Mg2SnO4 (magnesium orthostannate) (space group Pbam) by r²SCAN -> Mg phonon band center 316 cm^-1, Sn phonon band center 221 cm^-1, O phonon band center 454 cm^-1
MgCN2 (space group R-3m), -1% biaxial strain in the (11-20) plane by mBEEF -> elastic strain energy 2.451 meV per atom, ⟨σ_∥⟩ (tension positive) -3.145 GPa